Calculated properties

compound; symmetry; theory; result
Pb2RhSc3Y3; P-62m; PET-OMAD-S (machine-learned potential); unit-cell volume (Z = 1) 222.0 Å³
Hf7B6C3; Cmmm; r²SCAN; "cell volume 374.4 Å³; number of formula units Z 2"
Ru3PtAl4; Pmmm; GGA-PBEsol; "unit-cell volume (8 atoms) 106.8 Å³; volume per atom 13.35 Å³"
Ga2AlSb3; P63mc; PBE+D3(BJ); "unit-cell volume 350.8 Å³; number of formula units Z 2"